With Meep, on r2SCAN, we obtain for ZrPt [Cmcm] a wire grid polariser extinction ratio (ER) at 365 nm of 29.6 dB and a transmittance of the wire-grid polarizer at 365 nm of 65 %.